First-principles data

AlCaLaMg (F-43m, No. 216) was studied in r2SCAN, where its absorption cross section per unit volume of a small sphere in water from 400 to 700 nm equals 20 μm²/μm³ and its absorption cross section per unit volume of a small sphere in water from 700 to 1350 nm equals 5.7 μm²/μm³.